{"compound": "BaPdBi", "space_group": "P63/mmc", "method": "r²SCAN+rVV10", "daylight transmittance of a 10 nm film [%]": 48, "width of the hyperbolic frequency range [eV]": 0.36, "average imaginary part of the interband relative permittivity (800–2500 nm)": 11}
{"compound": "LaY5S6", "space_group": "C2/m", "method": "DFT (r2SCAN)", "daylight transmittance of a 10 nm film [%]": 76, "width of the hyperbolic frequency range [eV]": 0.00, "average imaginary part of the interband relative permittivity (800–2500 nm)": 3.8}
{"compound": "stage-1 cesium graphite", "method": "DFT (r2SCAN)", "daylight transmittance of a 10 nm film [%]": 94, "width of the hyperbolic frequency range [eV]": 0.96, "average imaginary part of the interband relative permittivity (800–2500 nm)": 5.2}
{"compound": "NaMo₃Se₃", "space_group": "P6₃/m, No. 176", "method": "DFT (r2SCAN)", "daylight transmittance of a 10 nm film [%]": 33, "width of the hyperbolic frequency range [eV]": 0.42, "average imaginary part of the interband relative permittivity (800–2500 nm)": 0.60}
{"compound": "CsPb(CO₃)₂", "space_group": "C2/c, No. 15", "method": "DFT (r2SCAN)", "daylight transmittance of a 10 nm film [%]": 82, "width of the hyperbolic frequency range [eV]": 0.45, "average imaginary part of the interband relative permittivity (800–2500 nm)": 1.7}
{"compound": "Li₂PtAl₂", "space_group": "R3̄m, No. 166", "method": "DFT (r2SCAN)", "daylight transmittance of a 10 nm film [%]": 50, "width of the hyperbolic frequency range [eV]": 0.00, "average imaginary part of the interband relative permittivity (800–2500 nm)": 13}
{"compound": "YScMgAl", "space_group": "F4̄3m, No. 216", "method": "DFT (r2SCAN)", "daylight transmittance of a 10 nm film [%]": 22, "average imaginary part of the interband relative permittivity (800–2500 nm)": 25}
{"compound": "Ba₂SrGe₆", "space_group": "Immm, No. 71", "method": "DFT (r2SCAN)", "daylight transmittance of a 10 nm film [%]": 35, "width of the hyperbolic frequency range [eV]": 0.83, "average imaginary part of the interband relative permittivity (800–2500 nm)": 4.0}
{"compound": "Pd₂PtTe₆", "space_group": "C2/m, No. 12", "method": "r²SCAN+rVV10", "daylight transmittance of a 10 nm film [%]": 22, "width of the hyperbolic frequency range [eV]": 0.00, "average imaginary part of the interband relative permittivity (800–2500 nm)": 23}
{"compound": "Ba₃Au₂", "space_group": "R3̄c, No. 167", "method": "DFT (r2SCAN)", "daylight transmittance of a 10 nm film [%]": 57, "width of the hyperbolic frequency range [eV]": 0.00, "average imaginary part of the interband relative permittivity (800–2500 nm)": 26}
{"compound": "LiSrGe₂", "space_group": "Pnma, No. 62", "method": "DFT (r2SCAN)", "daylight transmittance of a 10 nm film [%]": 40, "width of the hyperbolic frequency range [eV]": 0.75, "average imaginary part of the interband relative permittivity (800–2500 nm)": 5.2}
{"compound": "Sc6O5N", "space_group": "C2/m", "method": "DFT (r2SCAN)", "daylight transmittance of a 10 nm film [%]": 69, "width of the hyperbolic frequency range [eV]": 0.00, "average imaginary part of the interband relative permittivity (800–2500 nm)": 29}